PaAuMnO6 (space group P4_2nm, tetragonal) was studied in r²SCAN+U, where its me* equals 1.70 m₀.
Within r²SCAN-L, AuAg2RbS2 (space group C2/m, monoclinic) (33% unlike-species pairs, C2/m ordering) is found to have a me* of 0.45 m₀.